Simulation summary

[GGA-PBEsol] Cr₇CaO₁₂ in Im-3: reflectance at 589 nm = 27.41 %, refractive index at 589 nm = 2.986, extinction coefficient at 589 nm = 0.751, refractive index at 193 nm = 1.908, extinction coefficient at 193 nm = 1.569
[GGA-PBEsol] Nb₄O₅ in P4₂/nmc, (100) plane strained biaxially by -1.2%: reflectance at 589 nm = 44.10 %, refractive index at 589 nm = 4.266, extinction coefficient at 589 nm = 1.672, refractive index at 193 nm = 1.915, extinction coefficient at 193 nm = 1.310
[v2-sregTM] ordered Nb₂W₂.₅Mo₀.₅ in P4/mmm: reflectance at 589 nm = 56.45 %, refractive index at 589 nm = 3.345, extinction coefficient at 589 nm = 3.442, refractive index at 193 nm = 1.030, extinction coefficient at 193 nm = 3.079